DFT results

HSE06 predicts that tetragonal zinc indium tin nitride ZnIn2SnN4 in I-4 has a unit cell volume of 231.2 Å³ and a number of atoms in the cell of 16.
r²SCAN gives tetragonal Nb3Cr2Ru intermetallic in P4/mmm a unit cell volume of 90.78 Å³ and a number of formula units Z of 1.
GGA-PBE predicts that tetragonal sodium scandium niobium oxide NaScNb2O6 in P4/mmm has a unit cell volume (10 atoms) of 126.1 Å³.
r²SCAN gives CaTiF6 in Fm-3m a unit cell volume (Z = 4) of 559.7 Å³ and a volume per atom of 17.49 Å³.
r²SCAN predicts that monoclinic Y4PdPt5 intermetallic in C2/m has a unit cell volume (20 atoms) of 408.2 Å³.
r2SCAN+U predicts that orthorhombic yttrium cobalt oxide YCoO3 in Pnma has a unit cell volume (20 atoms) of 205.0 Å³ and a volume per atom of 10.25 Å³.
r²SCAN gives tetragonal zirconium selenide Zr3Se in P42/n a unit cell volume of 659.5 Å³ and a number of atoms in the cell of 32.
r²SCAN predicts that W4ReSi10 in Immm has a unit cell volume (30 atoms) of 399.9 Å³.
GFN1-xTB (tight binding) gives orthorhombic tin silicide SnSi11 in Pmm2 a unit cell volume (Z = 1) of 271.6 Å³.
r²SCAN gives trigonal magnesium cobalt oxide MgCoO2 in P3m1 a unit cell volume of 44.20 Å³ and a number of formula units Z of 1.
r2SCAN+rVV10 predicts that B-type AlP3O9 in P21/c has a unit cell volume (52 atoms) of 723.3 Å³ and a volume per atom of 13.91 Å³.
MS2 gives cubic molybdenum silicide MoSi in Pm-3m a unit cell volume of 27.78 Å³ and a number of atoms in the cell of 2.
r²SCAN predicts that AgNbO3 in R3c has a unit cell volume (hexagonal axes, Z = 6) of 368.1 Å³ and a volume per atom of 12.27 Å³.
GGA-PBEsol predicts that tetragonal strontium zinc fluoride Sr2ZnF6 in I4/mmm has a unit cell volume of 244.3 Å³ and a number of atoms in the cell of 18.
PET-OMat-S (machine-learned potential) predicts that cubic SrTiO3 in Pm-3m has a unit cell volume (Z = 1) of 61.29 Å³ and a volume per atom of 12.26 Å³.
r²SCAN predicts that monoclinic indium gallium arsenide InGa2As3 in C2/m has a unit cell volume (Z = 4) of 598.6 Å³.
GFN1-xTB (tight binding) predicts that orthorhombic Si3Ge2C3 in Cmm2 has a unit cell volume of 228.1 Å³ and a number of atoms in the cell of 16.
SevenNet-0 (machine-learned potential) predicts that Ta3Ru3GeSi2 in P-62m has a unit cell volume (Z = 1) of 137.3 Å³.
GGA-PBE gives the gallium phosphide GaP a unit cell volume (Z = 4) of 166.7 Å³.
r2SCAN+rVV10 gives monoclinic thallium telluride Tl9Te7 in C2/m a unit cell volume of 1035 Å³ and a number of atoms in the cell of 32.
r2SCAN+rVV10 predicts that rhombohedral platinum phosphide PtP2 in R-3m has a unit cell volume (hexagonal axes, 9 atoms) of 154.9 Å³ and a volume per atom of 17.21 Å³.
r²SCAN gives tetragonal vanadium rhenium silicide V11ReSi4 in P-4m2 a unit cell volume (Z = 1) of 205.3 Å³.
GFN1-xTB (tight binding) predicts that monoclinic GeSi3 in Pm has a unit cell volume (12 atoms) of 270.6 Å³.
BEEF-vdW gives Ta3As2 in P4/m a unit cell volume (20 atoms) of 345.4 Å³.
r²SCAN gives ZnGa2GeP4 in I-42m a unit cell volume (16 atoms) of 321.1 Å³ and a volume per atom of 20.07 Å³.
r²SCAN predicts that tetragonal BaBOF3 in P41212 has a unit cell volume of 610.1 Å³ and a number of formula units Z of 8.
GGA-PBEsol gives tetragonal Ge2BC2 in I4/mmm a unit cell volume of 119.2 Å³ and a number of atoms in the cell of 10.
vdW-DF-cx gives SbO2 in Pna21 a unit cell volume (24 atoms) of 313.2 Å³ and a volume per atom of 13.05 Å³.
LDA gives tetragonal cadmium oxide CdO in P4/nmm a unit cell volume (4 atoms) of 49.43 Å³ and a volume per atom of 12.36 Å³.
EAM (force field) predicts that orthorhombic Co3Cu intermetallic in Immm has a unit cell volume of 90.31 Å³ and a number of formula units Z of 2.
GGA-PBEsol gives orthorhombic ZrTa2Au intermetallic in Ama2 a unit cell volume (Z = 4) of 291.7 Å³.
HSE06 predicts that NiAs-type MnO has a unit cell volume (Z = 2) of 43.68 Å³ and a volume per atom of 10.92 Å³.